When Al1 As3 Ga2 (Imm2) is calculated with PET-OMAD-S (machine-learned potential), the volume of the conventional unit cell is 273.6 Å³, the number of atoms in the cell is 12 and the volume per atom is 22.80 Å³.

We ran r2SCAN meta-GGA on Pb1 Se1 Sn1 Te1 (I-4m2) and found that its volume of the conventional unit cell (Z = 4) is 497.9 Å³.